At the PBE level, L10 PdPt shows a unit-cell volume (Z = 1) of 30.81 Å³ and a volume per atom of 15.40 Å³.
According to r2SCAN+rVV10, monoclinic AlAg2 (C2/c) has a conventional cell volume (Z = 4) of 194.8 Å³.
According to HSE06+D3, monoclinic CdLiI3 (C2/m) has a unit cell volume (20 atoms) of 760.1 Å³.
At the r2SCAN level, Pb3CdSSe3 (R3m) shows a unit cell volume (hexagonal axes, 24 atoms) of 647.8 Å³.
According to SevenNet-0 (machine-learned potential), trigonal Ca4As2S (P3m1) has a conventional cell volume of 257.1 Å³ and a number of atoms in the cell of 7.
At the MACE-MPA-0 (machine-learned potential) level, rhombohedral Ga3InN4 (R3m) shows a cell volume (hexagonal axes) of 304.3 Å³ and a number of formula units Z of 3.
According to r2SCAN, hexagonal Ga2Sm (P6/mmm) has a unit cell volume of 65.10 Å³, a number of atoms in the cell of 3 and a volume per atom of 21.70 Å³.
According to rev-vdW-DF2, tetragonal ZnSn2CuO4 (P4mm) has a unit cell volume of 133.1 Å³, a number of formula units Z of 1 and a volume per atom of 16.64 Å³.
At the PBEsol level, trigonal Cd3Zn3Se2Te4 (P3m1) shows a unit-cell volume of 348.4 Å³, a number of formula units Z of 1 and a volume per atom of 29.03 Å³.
At the r2SCAN level, tetragonal Cu3Ba2O4Br2 (I4/mmm) shows a cell volume of 455.2 Å³ and a number of atoms in the cell of 22.
According to PBE+D3(BJ), monoclinic InSe has a unit-cell volume (Z = 4) of 205.9 Å³ and a volume per atom of 25.74 Å³.
According to r2SCANh, frankdicksonite (BaF2) has a cell volume V of 236.8 Å³ and a number of atoms in the cell of 12.
At the r2SCAN+rVV10 level, monoclinic PaLaBa2S6 (P2_1/c) shows a unit-cell volume (Z = 2) of 580.2 Å³.
At the r2SCAN+U level, orthorhombic MnCs2Cl5 (Pnma) shows a unit-cell volume (32 atoms) of 979.5 Å³.
According to r2SCAN, tetragonal Ni2Fe (I4_1/amd) has a volume of the conventional unit cell (Z = 8) of 263.5 Å³ and a volume per atom of 10.98 Å³.
According to r2SCAN, Pt5PdNi6 (Immm) has a volume of the unit cell (Z = 2) of 313.9 Å³.
At the r2SCAN+U level, monoclinic Ti3AlB6O16 (Cm) shows a unit cell volume of 418.1 Å³ and a number of formula units Z of 2.
According to r2SCAN, CsRbK2PdPtTe4 (P1) has a volume of the unit cell (10 atoms) of 352.4 Å³.
According to r2SCAN, hexagonal IrTiP (P-62m) has a unit-cell volume (9 atoms) of 125.3 Å³.
According to r2SCAN+rVV10, monoclinic WRu2O7 (Pc) has a conventional cell volume (Z = 8) of 875.2 Å³.
According to r2SCAN+U, monoclinic Mn3BaO6 (C2/m) has a volume of the conventional unit cell (Z = 4) of 469.2 Å³ and a volume per atom of 11.73 Å³.
According to LDA, tetragonal ZnCd2MgSe4 (P-42m) has a cell volume of 205.4 Å³ and a number of formula units Z of 1.
According to AM05, tetragonal MoKO4 (I4_1/a) has a unit cell volume (Z = 4) of 401.8 Å³.
According to MACE-MPA-0 (machine-learned potential), Sr2ZrGeO6 (Fm-3m) has a volume of the conventional unit cell of 514.6 Å³ and a number of formula units Z of 4.
At the r2SCAN level, rhombohedral Hg2Cd3S5 (R3m) shows a unit cell volume (hexagonal axes) of 769.4 Å³ and a number of formula units Z of 3.
At the MACE-MPA-0 (machine-learned potential) level, rhombohedral GaBAs2 (R3m) shows a unit cell volume (hexagonal axes) of 444.5 Å³ and a number of atoms in the cell of 24.
At the r2SCAN+D4 level, grumiplucite (HgBi2S4) shows a unit cell volume of 716.0 Å³, a number of formula units Z of 4 and a volume per atom of 25.57 Å³.
According to MACE-MPA-0 (machine-learned potential), tetragonal Ga2PC2 (I4/mmm) (remark: doubtful: it relaxed to a cell whose proportions differ from the given one's by over 8%) has a unit cell volume (Z = 2) of 123.4 Å³ and a volume per atom of 12.34 Å³.
According to HSE06, monoclinic AuAg2Pd6Lu3 (C2/m) has a unit cell volume of 418.3 Å³, a number of formula units Z of 2 and a volume per atom of 17.43 Å³.
According to PBE+D3(BJ), trigonal AuSbPI (P3m1) has a unit-cell volume (8 atoms) of 220.6 Å³ and a volume per atom of 27.58 Å³.
At the MACE-MPA-0 (machine-learned potential) level, tetragonal Co2BaP4 (I4/mmm) shows a volume of the unit cell (Z = 2) of 245.2 Å³ and a volume per atom of 17.51 Å³.
According to PBE, tetragonal Cd2SeTe (P-4m2) has a conventional cell volume of 130.7 Å³ and a number of formula units Z of 1.